First-principles data

compound	space group	case	theory	50% thermal conductivity accumulation frequency [1/cm]	90% thermal conductivity accumulation frequency [1/cm]
CdSiAsP	I212121	at 300 K	r2SCAN meta-GGA	31	77
BiCa2	I4/mmm, #139	300 K	r2SCAN+rVV10	36	171
Mg2Sc3CrS8	R-3m	at 300 K	r2SCAN meta-GGA	54	143
ordered Cd0.5Zn0.5Te	Cm, #8	300 K	r2SCAN+rVV10	25	69
MgSnSb2	I-42d	at 600 K	r2SCAN+rVV10	25	58
gallium(III) sulfide	Imm2, #44	600 K	r2SCAN meta-GGA	54	120
CuSrSb	P63/mmc, #194	300 K	r2SCAN+rVV10	59	113
MoTbO4F	P21/c, #14	600 K	r2SCAN meta-GGA	44	762
Ag2MnSnS4	I-4	at 300 K	r2SCAN meta-GGA	22	92
AgLa2P2O	C2/m, #12	600 K	r2SCAN meta-GGA	42	140
PtMn2S6	C2/m, #12	300 K	r2SCAN+rVV10	74	139
brownmillerite GaScSr2O5	-	600 K	r2SCAN meta-GGA	58	370
barium orthogermanate	P21/c, #14	300 K	r2SCAN meta-GGA	39	337
VTaO4	I41md, #109	600 K	r2SCAN+U	70	245
TiMnSr4O8	Cmmm, #65	600 K	r2SCAN+U	75	354
Ta7InO19	P-6c2, #188	300 K	r2SCAN meta-GGA	74	444